Computed values

Compound & Space group & Method & Volume V after geometry optimisation with a machine-learned force field [Å³/atom] & E$_{f}$ (MLIP energies, MLIP-relaxed geometries) [eV atom⁻¹] & ML-potential decomposition energy (negative if stable, all structures relaxed with the same potential) [meV per atom] \\
\hline
AgAuP$_{2}$ & P2/m & the learned potential PET-MAD, at its own relaxed structure and not DFT's & 18.79 & -0.016 & 95 \\